Simulation summary

With DFT-r2SCAN, we obtain for Os$_2$Ge$_3$ (No. 116) a unit-cell volume of 310.0 Å³ and a number of atoms in the cell of 20.
Calculations on TiZrAs (No. 139) with SCAN+rVV10 yield a cell volume V of 209.9 Å³ and a number of formula units Z of 4.
With SCAN+rVV10, we obtain for TaBaP$_2$ (No. 166) a cell volume (hexagonal axes, 12 atoms) of 264.6 Å³.
Calculations on Pt5SiP (P4/mmm) with BLYP yield a conventional cell volume (7 atoms) of 114.9 Å³.